DFT (r2SCAN) predicts that tetragonal Zr2FeZn in P4/mmm, no. 123 has an average partial charge on zirconium by Bader partitioning of 1.21 e, an average partial charge on iron by Bader partitioning of -1.31 e and an average partial charge on zinc by Bader partitioning of -1.11 e.
DFT (r2SCAN) gives La6Pt5 in C2/m a T_vis of a 10 nm film of 44 %, an energy width ΔE of the hyperbolic window of 0.00 eV and an avg. Im ε_inter for λ from 800 to 2500 nm of 34.
DD-RSH-CAM gives As on Al's site in Sr3Al2As4 in C2/c (remark: further charges may be stable) a transition level ε(+2/+1) measured from the VBM of 0.34 eV, a transition level ε(+2/+1) measured down from the CBM of 1.57 eV, a transition level ε(+1/0) measured from the VBM of 0.51 eV, a transition level ε(+1/0) measured down from the CBM of 1.40 eV, a transition level ε(0/-2) measured from the VBM of 1.43 eV and a transition level ε(0/-2) measured down from the CBM of 0.48 eV.
DFT-PBEsol gives MnFe2PdPt2 in P4mm (remark: not the ground state) an E_form of -0.14 eV per atom.
DFT-PBEsol predicts that trigonal B3PAsSb in P3m1, no. 156 has a calculated band gap Eg of 0.39 eV.
DFT (r2SCAN) gives tetragonal BaSrCl2F2 in P4mm, no. 99 an electric field gradient (EFG) Vzz at barium nuclei of -2.09 ×10²¹ V/m², an EFG asymmetry parameter η at the Ba site of 0.00, a magnitude of e²qQ/h at the Ba site of 11.9 MHz, a max. NQR freq. (Ba) of 5.95 MHz, an electric field gradient (EFG) Vzz at strontium nuclei of 1.90 ×10²¹ V/m² and an EFG asymmetry parameter η at the Sr site of 0.00.
r2SCAN with HSE06 band edges predicts that a Pt contact on Si(110) has an electron barrier height of 0.659 eV and a hole barrier height of 0.460 eV. Experimentally, Pt on Si has a Schottky barrier for electrons of 0.9 eV (n-type, highest recorded for a metal on Si) and a Schottky barrier for holes of 0.25 eV (p-type; thin platinum silicide layer forms at interface).
DFT (r2SCAN) predicts that non-crystalline Fe55Co34Ta11 (remark: a learned potential made the glass; some cells are partly ordered) has a specific heat capacity in the harmonic approximation at 500 K of 0.342 J/g·K and a specific heat capacity in the harmonic approximation at 600 K of 0.345 J/g·K.
r2SCAN+rVV10 gives monoclinic Rb3CePr2S6 in C2/m, no. 12 a local magnetic moment on Ce excluding the Pr 4f moments of 0.99 μB.
DFT (r2SCAN) gives rhombohedral RaAm(CO3)2F in R-3m, no. 166 a μ_0M_s of 0.48 T.
DFT (r2SCAN) gives TiTa2B2 in P4/mbm a volume-normalised absorption cross-section of a small spherical particle in water over 400–700 nm of 13 μm²/μm³ and a volume-normalised absorption cross-section of a small spherical particle in water over 700–1350 nm of 6.6 μm²/μm³.
BEEF-vdW gives the (100) surface of MgScHf in P4/nmm (9.5 Å film) a density of states within about 0.2 eV of the Fermi energy of 1.248 states/eV per atom.
hybrid DFT (HSE06) gives MgV5O12 in C2 (+1% uniaxial strain along [100]) a longest Mg bond length in the first coordination shell of 2.159 Å and an avg. transverse strain εT of -0.313 %.
r2SCAN + SOC predicts that rhombohedral Cs3La3CeS8 in R-3m, no. 166 has a r2SCAN band gap with spin-orbit coupling of 1.41 eV.
PBEsol+DMFT gives A15 Mo3Al a largest screened d-shell local moment in the paramagnetic phase of 0.079 μB, a largest equal-time local magnetic moment of any d shell of 1.756 μB and an effective mass enhancement of 1.105.
DFT (r2SCAN) gives orthorhombic GdOs2CP in Cmcm, no. 63 an averaged Gd self-IFC of 139 N/m, an averaged Os self-IFC of 290 N/m, an averaged C self-IFC of 306 N/m and an averaged P self-IFC of 193 N/m.